DFT results

Calculations on Cu3Au-type Ir₃Ti with PBEsol+DMFT yield a largest lasting magnetic moment of any d shell in the paramagnetic regime of 0.060 μB, a maximum equal-time d-shell moment of 1.565 μB and a mass enhancement factor of 1.015.

With r2SCAN, we obtain for interstitial C in YNi4Si (Cmmm) a binding energy for single-C insertion of -1.44 eV, a relaxation volume Ω_rel of an interstitial carbon atom of 10.8 Å3 and a change in total magnetic moment of the cell on adding one C atom of 0.00 μB.

Calculations on TaFeRu2 (Fm-3m) with r2SCAN yield a partial DOS of Ta 5d states at E_F per eV and Ta atom of 0.20, a partial DOS of Fe 3d states at E_F per eV and Fe atom of 0.22 and a partial DOS of Ru 4d states at E_F per eV and Ru atom of 0.18.

With r2SCAN+rVV10, we obtain for 121Sb Mössbauer spectroscopy of monoclinic AtMnO₂Sb (P2₁/m) a δ_IS (Sb, rel. to InSb) of -5.85 mm/s, an electric quadrupole interaction parameter eQV_zz for antimony of 11.29 mm/s, a main component V_zz of the EFG tensor at Sb of -25.8 ×10²¹ V/m² and an asymmetry parameter of the electric field gradient at Sb of 0.53.

With r2SCAN+U+rVV10, we obtain for Bi2Fe2O5 (Cc) an E_form of -1.33 eV atom⁻¹.

Calculations on hexagonal CuMgZr (P-62m) with r2SCAN yield an avg. spin mag. moment per Zr (own + induced) of 0.55 μB.

Calculations on C12H20 (P-1) with r2SCAN and r2SCAN+rVV10 yield a high-frequency dielectric constant of 2.73, an ionic contribution to the dielectric constant of 0.05, a refractive index of 1.65, a birefringence magnitude of 0.148, a reflectivity below the band gap of 0.061 and an electronic contribution to the polarizability of 20.0 Å³ per formula unit.

With r2SCAN, we obtain for a (10-11)-oriented surface of rhombohedral FeRhSb₂Ti₂ (R3m) (half a plane of Rh termination above Sb and, on the other side, half a plane of Rh termination above Ti) a mean surface energy γ of 1.82 J/m^2 and a directionally averaged mean tensile surface stress f of 1.4 N/m.